Calculated properties

Q: What does PBEsol give for LuY₂Fe₉ (R-3m)?
A: The enthalpy of formation is -0.08 eV per atom.

Task: estimate the r2SCAN+rVV10 result for Ba5PbI4 (I4/m).
Answer: enthalpy of formation -1.51 eV per atom

Q: What does r2SCAN give for BaRh₆SiSb₃ (P-6m2)?
A: The enthalpy of formation is -0.64 eV per atom.

Q: What does TPSS give for CrMnCu6 (P4/mmm) (remark: not the ground state; doubtful: it includes the strain energy of another functional's geometry)?
A: The enthalpy of formation is 0.19 eV per atom.